Simulation summary

half-Heusler NbIrSn, at 600 K; r2SCAN; cubic forces at classical thermal displacements percent of harmonic 17; four phonon percent of heat carrying phonons scattering 8; tunnelling percent of conductivity 1